Q: What does r2SCAN give for YBiO3 (space group R3c, #161) (at 300 K)?
A: The phonon thermal conductivity (κ_ph) is 3.4 W/(m K), the κ_lat without phonon-isotope scattering is 3.4 W/(m K), the κ_ph with boundary scattering for 100 nm grains is 2.4 W/(m K), the lattice thermal diffusivity is 1.5 mm²/s, the isochoric heat capacity per unit volume is 2.20 MJ/(m³ K) and the heat-capacity-weighted anharmonic phonon linewidth as a percentage of frequency is 4.1.